DFT results

| Formula | Symmetry | Case | Functional | Median free path (heat carriers) [nm] | Median speed (heat carriers) [km/s] | Median lifetime (heat carriers) [ps] |
|---|---|---|---|---|---|---|
| spinel CdRh2O4 | - | T/K = 600 | r²SCAN | 43 | 2.8 | 14 |
| BaMgB2O5 | P21/c | at 300 K | r²SCAN | 21 | 2.4 | 7.0 |
| Mg2TiSnO6 | R3, no. 146 | T/K = 300 | r²SCAN | 73 | 4.3 | 13 |
| CuAl5Se8 | P-42m, no. 111 | T/K = 600 | r²SCAN | 46 | 2.2 | 19 |
| zinc-blende GaAs | F-43m | at 600 K | r²SCAN | 78 | 2.7 | 28 |
| Sr3Al3Ge2SbO14 | P321, no. 150 | T/K = 600 | r²SCAN | 4.2 | 2.7 | 1.6 |
| YMoO3 | Pnma, no. 62 | T/K = 300 | r2SCAN+U | 2.1 | 2.5 | 0.90 |
| Y2ZnMnO6 | P21/c, no. 14 | T/K = 600 | r2SCAN+U | 16 | 3.4 | 3.6 |
| Rb6MgS4 | P63mc, no. 186 | T/K = 300 | r2SCAN+rVV10 | 38 | 1.7 | 17 |
| ScI3 | R-3 | at 600 K | r2SCAN+rVV10 | 7.5 | 1.3 | 5.1 |